Computed values

Compound & Symmetry & Functional & Result \\
\hline
trigonal Mg4Se7TeZn4 & P3m1, No. 156 & PET-OMat-S (machine-learned potential) & cell volume V 417.8 Å³; number of formula units Z 1 \\
InAl4As4Sb & I-4m2 & PBEsol & cell volume V 502.5 Å³; number of atoms in the cell 20 \\
trigonal AsCaIZn & P3m1, No. 156 & PBE+D3(BJ) & cell volume V (4 atoms) 125.3 Å³; volume per atom 31.34 Å³ \\
tetragonal BaLaNiO6Ru & I-4, No. 82 & r2SCAN & cell volume V (20 atoms) 250.1 Å³ \\
orthorhombic As2Nb5P4Ta & Imm2, No. 44 & PBEsol & cell volume V (24 atoms) 385.6 Å³ \\
rock-salt LaP & Fm-3m & PET-OMAD-S (machine-learned potential) & cell volume V 215.5 Å³; number of formula units Z 4 \\
cubic SnTe & Pm-3m, No. 221 & r2SCAN & cell volume V 58.54 Å³; number of atoms in the cell 2; volume per atom 29.27 Å³ \\
PbCl2-type CaCl2 & - & PBEsol & cell volume V 268.0 Å³; number of formula units Z 4 \\
ZnSb2O3Cl2 & Pnma & r²SCAN+rVV10 & cell volume V (Z = 4) 606.4 Å³ \\
rhombohedral C2K2MgO6 & R-3m, No. 166 & revPBE & cell volume V (hexagonal axes, 33 atoms) 446.2 Å³ \\
monoclinic O6Si2Ti & C2, No. 5 & PBEsol & cell volume V 264.3 Å³; number of atoms in the cell 18 \\
CuCo5 & Cmmm & PET-OMat-S (machine-learned potential) & cell volume V 132.1 Å³; number of formula units Z 2 \\
tetragonal FeO6OsSr2 & P4/mmm, No. 123 & r²SCAN+U & cell volume V (Z = 1) 122.5 Å³ \\
BaTiS3 & Pm-3m & r2SCAN & cell volume V (5 atoms) 112.0 Å³; volume per atom 22.39 Å³ \\
tetragonal BRu & I41md, No. 109 & r2SCAN & cell volume V (24 atoms) 241.7 Å³; volume per atom 10.07 Å³ \\
CrPt3Si4 & R3 & PET-OMat-S (machine-learned potential) & cell volume V (hexagonal axes, 24 atoms) 332.4 Å³; volume per atom 13.85 Å³ \\
rhombohedral HfMgO6Sc2 & R3, No. 146 & PBEsol & cell volume V (hexagonal axes, 30 atoms) 343.9 Å³ \\
triclinic Ag8AuGa7Mg15S32Ti & P1, No. 1 & r²SCANh & cell volume V 1418 Å³; number of atoms in the cell 64 \\
C8H17NSSi & P-1 & r²SCAN+rVV10 & cell volume V (Z = 2) 537.6 Å³ \\
orthorhombic Ni5V & Cmmm, No. 65 & r2SCAN & cell volume V 128.4 Å³; number of formula units Z 2 \\
rhombohedral Ga3InS4 & R3m, No. 160 & r²SCAN+D3(BJ) & cell volume V (hexagonal axes) 543.8 Å³; number of atoms in the cell 24 \\
Hf2WSiO8 & I-4m2 & r2SCAN & cell volume V 280.7 Å³; number of atoms in the cell 24; volume per atom 11.70 Å³ \\
orthorhombic Al2GaN3 & Immm, No. 71 & PBEsol & cell volume V 103.9 Å³; number of atoms in the cell 12 \\
Rb3BAs2 & C2/c & r²SCAN+rVV10 & cell volume V (24 atoms) 813.1 Å³ \\
tetragonal LaNaO12Sr2Ti4 & P-42m, No. 111 & r2SCAN & cell volume V (20 atoms) 234.8 Å³ \\
Be4Pd2Se5S & P-4m2 & r2SCAN & cell volume V 218.5 Å³; number of formula units Z 1 \\
monoclinic Cd2ClP3 & C2/c, No. 15 & r²SCAN+rVV10 & cell volume V 532.6 Å³; number of atoms in the cell 24; volume per atom 22.19 Å³ \\
monoclinic As6BIn5 & Pm, No. 6 & LDA & cell volume V 294.6 Å³; number of atoms in the cell 12; volume per atom 24.55 Å³ \\
CuPt-type GaInP2 & - & OFR2 & cell volume V (hexagonal axes) 272.5 Å³; number of formula units Z 3 \\
GaTeBr & Cmc21 & r²SCAN+rVV10 & cell volume V 370.7 Å³; number of formula units Z 4 \\
tetragonal AuHf2 & I4/mmm, No. 139 & rVV10 & cell volume V (6 atoms) 125.5 Å³ \\
AlScN2 & P4/mmm & RPBE & cell volume V (4 atoms) 41.62 Å³ \\